r2SCAN+rVV10 run on NbS3-I (P-1) finished: unit cell volume (16 atoms) = 307.4 Å³, volume per atom = 19.21 Å³
DFT-PBE run on InGaAs2 (P3m1) finished: unit cell volume = 213.6 Å³, number of atoms in the cell = 8